First-principles data

formula & symmetry & theory & result \\
\hline
monoclinic In₂FeAlO₆ & C2/m, monoclinic & SevenNet-0 (machine-learned potential) & unit cell volume 230.4 Å³; number of atoms in the cell 20 \\
monoclinic Hf₃ZrRu₄ & C2/m, monoclinic & MACE-MPA-0 (machine-learned potential) & volume of the unit cell 550.6 Å³; number of formula units Z 4; volume per atom 17.21 Å³ \\
monoclinic Cr₃O₂F₅ & C2/c, monoclinic & r²SCAN+U & volume of the unit cell (Z = 4) 426.8 Å³ \\
YAgSn & F-43m & rev-vdW-DF2 & conventional cell volume 299.8 Å³; number of formula units Z 4 \\
CuRhAl & Pmmm & PBE & unit cell volume 49.22 Å³; number of atoms in the cell 3 \\
tetragonal Mg₃RhAg₂ & P4/mmm, tetragonal & PBEsol & unit cell volume (6 atoms) 99.96 Å³ \\
tetragonal Hf₄NbN₄ & I4/m, tetragonal & HSE06 & unit cell volume (Z = 2) 225.0 Å³ \\
orthorhombic SrScPt₂Zn & F222, orthorhombic & AM05 & volume of the conventional unit cell (Z = 4) 413.4 Å³ \\
trigonal GeSi₃ & P3m1, trigonal & PBEsol & volume of the conventional unit cell 84.10 Å³; number of formula units Z 1 \\
WNi3 & P63/mmc & AM05 & unit cell volume 91.79 Å³; number of atoms in the cell 8 \\
trigonal Ga₃YN₄ & P3m1, trigonal & PBE & unit cell volume 107.8 Å³; number of atoms in the cell 8 \\
trigonal SnGeSSe₃ & P3m1, trigonal & rVV10 & cell volume (6 atoms) 147.0 Å³ \\
ScTlSnBr6 & P312 & r2SCAN & volume of the conventional unit cell (9 atoms) 327.2 Å³ \\
monoclinic ZrWSn₂Se₈ & C2/m, monoclinic & PBEsol & unit cell volume (Z = 2) 609.5 Å³ \\
tetragonal VSiO₄ & I4₁md, tetragonal & MACE-MPA-0 (machine-learned potential) & cell volume 219.2 Å³; number of formula units Z 4; volume per atom 9.135 Å³ \\
orthorhombic ordered Mg₀.₅Zn₀.₅S & Pmc2₁, orthorhombic & r2SCAN & cell volume V 168.5 Å³; number of atoms in the cell 8; volume per atom 21.07 Å³ \\
IrPS & P213 & HSE06 & cell volume V 179.2 Å³; number of atoms in the cell 12 \\
hexagonal Ga₂AlP₃ & P6₃mc, hexagonal & PBEsol & unit cell volume 242.8 Å³; number of atoms in the cell 12; volume per atom 20.23 Å³ \\
KNa2SbS4 & I-42m & r2SCAN & unit cell volume 401.6 Å³; number of atoms in the cell 16 \\
Au2GaSb2 & Cmc21 & r2SCAN & cell volume (Z = 4) 480.1 Å³; volume per atom 24.00 Å³ \\
Al2TeO6 & P-31m & PET-OMat-S+D3(BJ) (machine-learned potential) & volume of the unit cell (Z = 1) 84.75 Å³; volume per atom 9.417 Å³ \\
tetragonal CaPbSe₂ & P4/mmm, tetragonal & MACE-MPA-0 (machine-learned potential) & unit cell volume 114.3 Å³; number of formula units Z 1 \\
orthorhombic Ir₂Rh₄Al₃Sn₃ & Pmmm, orthorhombic & PBEsol & unit-cell volume 180.5 Å³; number of formula units Z 1 \\
trigonal CaRhAsO₆ & P3̄1c, trigonal & r2SCAN & conventional cell volume (18 atoms) 218.0 Å³ \\
orthorhombic Ti₂FeIr₂PdZnGa & I2₁2₁2₁, orthorhombic & MACE-MPA-0 (machine-learned potential) & volume of the unit cell (32 atoms) 452.4 Å³ \\
hexagonal Na₃LiS₄ & P6̄m2, hexagonal & r²SCAN+rVV10 & cell volume 163.4 Å³; number of formula units Z 1 \\
tetragonal MnAu₂ & I4/mmm, tetragonal & PBEsol & unit cell volume 97.30 Å³; number of formula units Z 2 \\
GeO2 & Pnma & HSE06 & cell volume 154.2 Å³; number of atoms in the cell 12; volume per atom 12.85 Å³ \\
trigonal PbHgTe₂ & P3m1, trigonal & vdW-DF-cx & unit cell volume 160.7 Å³; number of formula units Z 1 \\
orthorhombic CaSrZr₂O₆ & Amm2, orthorhombic & MACE-MPA-0 (machine-learned potential) & cell volume 297.1 Å³; number of atoms in the cell 20 \\
full-Heusler Fe₂MnSi & - & PBE+D3 & conventional cell volume 170.1 Å³; number of formula units Z 4 \\
cubic Pt₇Ga & Fm3̄m, cubic & r2SCAN & unit-cell volume 484.3 Å³; number of formula units Z 4 \\